{"compound": "VRh3", "space_group": "Pm-3m", "system": "+1.5% uniaxial strain along [111], other dimensions held", "method": "HSE06", "computed E_gap [eV]": 0.0}